Simulation summary

Q: What does SevenNet-0 (machine-learned potential) give for Ca₂CoTeO₆ in P2₁/c, #14?
A: The unit-cell volume is 243.3 Å³ and the number of formula units Z is 2.

Task: estimate the r2SCAN+U result for Sr₄NiTaO₈ in Cmmm, #65.
Answer: unit-cell volume (Z = 2) 385.8 Å³

Task: estimate the vdW-DF3-opt2 result for In₅Ga₃As₅Sb₃ in R3m, #160.
Answer: volume of the unit cell (hexagonal axes) 1402 Å³ and number of formula units Z 3

Task: estimate the r2SCAN+rVV10 result for Li₃ScTiV₃Co₅Ge₅ in Imm2, #44.
Answer: cell volume (36 atoms) 487.8 Å³ and volume per atom 13.55 Å³

Task: estimate the GGA-PBEsol result for Sr₃La₄O₉ in R3, #146.
Answer: cell volume V (hexagonal axes, Z = 3) 875.3 Å³

Q: What does HSE06 give for BiIrSe in P2₁3, #198?
A: The unit-cell volume (12 atoms) is 250.6 Å³.

Q: What does PET-OMat-S (machine-learned potential) give for Ba₅Mg in C2/m, #12?
A: The unit-cell volume is 680.4 Å³ and the number of formula units Z is 2.

Task: estimate the GGA-PBEsol result for PdNiGeSi in Pmn2₁, #31.
Answer: unit-cell volume (8 atoms) 111.2 Å³ and volume per atom 13.90 Å³